Simulation summary

According to r²SCAN+rVV10, C3H6ClN3O4 (space group No. 36) has a C11 of 29.1 GPa, a C12 of 15.3 GPa, a C13 of 13.2 GPa, a C22 of 36.1 GPa, a C23 of 12.8 GPa and a C33 of 31.8 GPa.
According to r²SCAN, alpha-VIr has a per cent change in a-axis length for a unit-cell volume change of 1 per cent of 0.31, a percent change in lattice parameter b per 1% change in volume of 0.36 and a percentage change in lattice constant c for a volume change of 1% of 0.33.
At the r²SCAN level, Nb3CrFe2C (space group No. 227) shows a computed band-gap energy of 0.00 eV.
At the r²SCAN level, the (213) surface of K2Ga3 (space group No. 139) shows an E_surf of 0.40 J/m2.
According to BEEF-vdW, the (110) surface of Ti2CoIn (space group No. 12) (t_film = 9.0 Å) has a work function Φ of 3.41 eV.
At the r²SCAN+rVV10 with HSE06 band edges level, a Zn vacancy defect (VZn) in MgCd2ZnSe4 (space group No. 82) (remark: further charges may be stable) shows an emission linewidth at 300 K for electron capture by the -1 charge state of 0.39 eV.
According to PBE0, cristobalite-type BPO4 (space group I-4) has a net magnetization of 0.00 μB per atom.
According to r²SCAN+rVV10 with HSE06 band edges, the baddeleyite-type ZrO2(−111)–Ir(111) interface has a ΦBn of 2.15 eV.
At the HSE06+D3(BJ) level, C20H10N4S2 (space group P-1) shows a V/N of 11.1 Å^3/atom.
At the r²SCAN+U level, CsNiO2 (space group No. 64) shows an enthalpy of formation of -1.19 eV per atom.
At the r²SCAN+rVV10 level, V4SiTe8 (space group No. 216) shows a ρ of 6.16 g/cc.
According to GGA-PBEsol, Al5P4As (space group No. 119) has a min. optical phonon freq. at Γ (imag. as negative) of 83.94 cm-1, an ε∞ (isotropic average) of 8.533, a κl,avg (300 K) of 40.82 W/mK, a 300 K lattice thermal conductivity (LTC) transverse to the c axis of 48.23 W/mK, an isotopically pure lattice thermal conductivity κ_pure at 300 K, averaged over x, y and z of 40.82 W/mK and a n∞ (orientational average) of 2.921.
According to r²SCAN+U, Cu2NiSiO5 (space group No. 12) has a C46 of -18.2 GPa.
At the r²SCAN level, epsilon-Ag2V4O11 (space group C2/m) shows a mean coefficient of linear thermal expansion at 100 K of 12.4 ppm/K, a mean coefficient of linear thermal expansion at 200 K of 16.3 ppm/K, a mean coefficient of linear thermal expansion at 300 K of 17.7 ppm/K, a mean coefficient of linear thermal expansion at 400 K of 18.3 ppm/K and a mean coefficient of linear thermal expansion at 500 K of 18.6 ppm/K.
At the HSE level, scheelite-type RbIO4 shows a computed band-gap energy of 4.71 eV.
According to r²SCAN, AgZnPO4 (space group No. 82) has a bulk modulus B of 82 GPa.
According to HSE, CuNi2(PO4)2 (space group No. 2) has a computed minimum direct band gap of 4.02 eV.
According to PBEsol+DMFT at 600 K, Na2Mn(SeO4)2·2H2O (space group P21/c) has a magnetic-ion contribution to the states at the poorer edge of the DMFT gap (0 if there is no gap or a wide band sets it) of 5 %.
According to r²SCAN, Zr2Ta (space group No. 12) has a C46 of 2.7 GPa.
According to r²SCAN+U, Li2Cr(AsO4)(CO3) (space group No. 11) has a net magnetization of 0.00 μB per atom.
According to r²SCAN, Ca3Rh (space group No. 176) has a ρ × λ (worst axis) of 38.3 ×10⁻¹⁶ Ω m².
At the HSE level, TlCuAsCl6 (space group No. 5) shows a largest sphere-integrated Cu moment magnitude of 0.64 Bohr magnetons.
At the r²SCAN+rVV10 level, a film of TaC(100) on AlInN2(010) [wurtzite (10-10)] shows a shortest interatomic distance across the interface of 2.19 Å and a potential step due to the interface dipole of -0.339 eV.
According to GGA-PBEsol, Ti2CN4 (space group No. 164) has a bulk modulus B of 185 GPa.